Computed values

Within r2SCAN, tetragonal MoON (space group I4_1md, No. 109) is found to have a magnetic moment of 0.00 μB/formula unit.

Within HSE06, orthorhombic Ti4WO11 (space group Pmm2, No. 25) is found to have a net magnetic moment of 0.00 μB per formula unit.

trigonal TiVGaC (space group P-3m1, No. 164) was studied in r2SCAN, where its net moment per formula unit equals 0.00 μB.

rhombohedral Mg3NiSi2O8 (space group R-3m, No. 166) was studied in r²SCAN+U, where its magnetic moment equals 0.00 μB per formula unit.

hexagonal HfBeC (space group P6_3/mmc, No. 194) was studied in r2SCAN, where its magnetic moment equals 0.00 μB per formula unit.

Within r2SCAN, Fe6Co5Ir (space group Immm) is found to have a net moment per formula unit of 28.45 μB.

1T-VSe2 was studied in HSE12s, where its net moment equals 1.39 μB/formula unit.

orthorhombic Hf6Ge (space group Iba2, No. 45) was studied in r2SCAN, where its net moment equals 0.00 μB per formula unit.

Within PBE, Cs2GeP2 (space group Ibam) is found to have a net moment per formula unit of 0.00 μB.

Ag3P2O7 (space group Imma) was studied in r2SCAN, where its total spin moment equals 0.00 μB per formula unit.

Within r2SCAN, tetragonal Rb2MnHgF6 (space group I4/mmm, No. 139) is found to have a total magnetic moment per formula unit of 0.00 μB.

Within r2SCAN, trigonal ScIr2O6 (space group P-31m, No. 162) is found to have a magnetic moment of 0.00 μB per formula unit.

Within r2SCAN, orthorhombic V4Cr2O9F3 (space group Amm2, No. 38) (remark: another spin order may be lower) is found to have a total spin moment of 11.00 μB per formula unit.

BiIn3Se6 (space group C2/m) was studied in r²SCAN+rVV10, where its magnetic moment per formula unit equals 0.00 μB.

orthorhombic ThGe2 (space group Cmcm, No. 63) was studied in r2SCAN, where its magnetic moment equals 0.00 μB/formula unit.

triclinic MgMn2(PO4)2F2 (space group P-1, No. 2) was studied in r²SCAN+U, where its magnetic moment per formula unit equals 0.00 μB.